| Formula | Symmetry | Method | Result |
|---|---|---|---|
| (211) AlRu₂Ge surface | Fm3̄m | r2SCAN | E_surf 2.25 J/m2 |
| InSbSe | Pm | HSE06 | computed E_g 1.36 eV |
| Mg₃(BO₃)(CO₃)(OH) | P2₁ | HSE06 | computed E_g 7.07 eV |
| Ag₅TeSe₂ | I4/mmm | r2SCAN+rVV10 | absorptive part ε_2 of the interband dielectric function averaged from 800 to 2500 nm 6.9 |
| Al₇Zr₆ | R3̄m | r2SCAN | N(E_F) 0.50 per eV per atom |
| InPt₉La₂ | Cmmm | r2SCAN | shortest Pt–In distance 2.72 angstrom; minimum Pt–Pt interatomic distance 2.72 angstrom; shortest La–Pt distance 3.09 angstrom |
| HfIn₂TeO₈ | Cmmm | r2SCAN + spin-orbit coupling | valence-band spin splitting Δ_v 0.00 meV; k-linear spin-splitting coefficient of the valence band 0.00 eV Å; spin-splitting energy ΔE (CB) 0.00 meV; k-linear conduction-band spin-splitting coefficient 0.00 eV Å |
| HgCeCsBr₆ | P312 | r2SCAN+rVV10 | mean Cs Bader volume 40.4 Å^3; mean Ce Bader volume 21.1 Å^3; mean Hg Bader volume 21.3 Å^3; mean Br Bader volume 42.1 Å^3 |
| Rh₂NiTe₄ | C2/m | r2SCAN | V/N 21.7 Å3/atom |
| C₁₂H₁₉Cl₂N₃OPd | P1̄ | r2SCAN+rVV10 | formation energy relative to the convex hull 192 meV/atom; cohesive energy of the solid 4.45 eV atom⁻¹; density 1.78 g/cm³ |
| ScPt2 | I41/amd | r2SCAN | Im ε_inter at ħω = 3 eV 20; Im ε_inter at ħω = 5 eV 12 |
| Ti2SeS3 | R-3m | r2SCAN+rVV10 | small-sphere absorption in water over the 400–700 nm range 15 μm²/μm³; small-sphere absorption in water over the 700–1350 nm range 3.2 μm²/μm³ |